Calculated properties

Q: What does MACE-MPA-0+D3(BJ) (machine-learned potential) give for Zn2HfO4 (space group C2/m, no. 12) (+0.5% biaxial strain in the (010) plane)?
A: The lowest zone-center optical phonon frequency (negative if imaginary) is 86.46 cm-1.

Q: What does AM05 give for a neutral vacant magnesium site (Vac_Mg) (next to 3 Ga and 6 Mg) in BaMg3Ga2 (space group P-1, no. 2) (36-atom cell)?
A: The electronic DOS in a window of about ±0.4 eV centered on the Fermi energy is 0.518 states/eV per atom.